DFT results

r2SCAN meta-GGA run on Sr2Ga2O5 [Pbca] finished: dNN(Ga–O) = 1.82 Å, dNN(Sr–O) = 2.47 Å
r2SCAN meta-GGA run on La4YSc [Cmmm, orthorhombic] finished: dNN(La–Sc) = 3.66 Å, dNN(La–Y) = 3.66 Å
r2SCAN meta-GGA run on K4IrO6 [R-3c, rhombohedral] finished: dNN(Ir–O) = 1.88 Å, dNN(K–O) = 2.61 Å
r2SCAN meta-GGA run on YSc5Zn6 [Immm, orthorhombic] finished: dNN(Sc–Zn) = 2.84 Å, dNN(Y–Zn) = 3.01 Å
r2SCAN meta-GGA run on HfZrTiNi2Pd2As4 [Pm, monoclinic] finished: dNN(Ni–As) = 2.34 Å, dNN(Pd–As) = 2.47 Å, dNN(Zr–As) = 2.60 Å, dNN(Ti–As) = 2.64 Å, dNN(Hf–As) = 2.72 Å
r2SCAN meta-GGA run on Ag4In [I4/m] finished: Ag–Ag nearest-neighbor distance = 2.92 Å, dNN(Ag–In) = 2.93 Å
r²SCAN+U run on Cd6NiO8 [Fm-3m, cubic] finished: dNN(Ni–O) = 1.91 Å, dNN(Cd–O) = 2.31 Å
r2SCAN meta-GGA run on Y3IrGa5 [P-62m, hexagonal] finished: dNN(Ir–Ga) = 2.68 Å, Ga–Ga nearest-neighbor distance = 2.72 Å, dNN(Y–Ir) = 2.86 Å
r2SCAN meta-GGA run on Ni2CoGe [I4/mmm, tetragonal] finished: Co–Co nearest-neighbor distance = 2.49 Å, dNN(Ni–Ge) = 2.49 Å
r2SCAN meta-GGA run on Ti6Mn5Ir [Immm] finished: dNN(Ti–Mn) = 2.56 Å, dNN(Ti–Ir) = 2.64 Å
r2SCAN meta-GGA run on La4RuPd3 [Pmm2, orthorhombic] finished: dNN(La–Ru) = 2.46 Å, Pd–Pd nearest-neighbor distance = 2.94 Å, dNN(La–Pd) = 3.03 Å
r²SCAN+U run on Na4Ce2Br9 [P-3c1, trigonal] finished: dNN(Ce–Br) = 2.95 Å, dNN(Na–Br) = 2.95 Å